Compound  Space group  System  Functional  Result  experiment
CaZnSi2N4  I-4  -  r2SCAN  bulk over shear modulus 2.07; longitudinal sound speed 8.29 km/s; transverse sound speed 4.49 km/s; mean sound speed 5.02 km/s; Debye temperature 667 K; minimum lattice thermal conductivity 1.9 W/(m K)  -
zinc blende ZnS  F-43m  +0.8% biaxial strain in the (110) plane  r2SCAN  lowest optical phonon at the zone centre (negative if imaginary) 266.1 cm⁻¹; mean lattice thermal conductivity at 300 K 34.20 W/(m K); mean lattice thermal conductivity at 300 K with a single isotope of each element 37.80 W/(m K)  unstrained ZnS (zincblende, F-43m): thermal conductivity = 26 W/(m K) (300 K)
trigonal TiCr3Al2C2  P3m1  -  r2SCAN  elastic constant (C11) 322 GPa; elastic constant (C12) 60.0 GPa; elastic constant (C13) 74.4 GPa; elastic constant (C33) 322 GPa; elastic constant (C44) 132 GPa; elastic constant (C14) -4.5 GPa  -
rhombohedral Li2MnNpO6  R3  -  r2SCAN  electron density of states mass 2.8 m_e; effective density of conduction states at 300 K 1.2e+20 per cm³; distance to the next conduction band of its spin 0.31 eV; distance to the conduction bottom of the other spin 0.50 eV; hole density of states mass 15 m_e; effective density of valence states at 300 K 1.5e+21 per cm³  -
delafossite CuFeO2  R-3m  at 600 K  r2SCAN+U  frequency below which heat is carried (50%) 73 cm-1; frequency below which heat is carried (90%) 221 cm-1  -
rhombohedral Sn3(PO4)F3  R3  -  r2SCAN  field gradient Vzz (Sn) -25.2 ×10²¹ V/m²; field gradient's asymmetry (Sn) 0.33; field gradient Vzz (P) 0.162 ×10²¹ V/m²; field gradient's asymmetry (P) 0.00; field gradient Vzz (F) 10.6 ×10²¹ V/m²; field gradient's asymmetry (F) 0.22  -
Mg2GaAl2  Cmmm  -  r2SCAN  reflectance (450 nm) 83 %; reflectance (550 nm) 82 %; reflectance (633 nm) 84 %; reflectance (650 nm) 85 %  -
cubic Mo3Zn  Pm-3n  -  r2SCAN+rVV10  volume 14.9 Å³/atom  -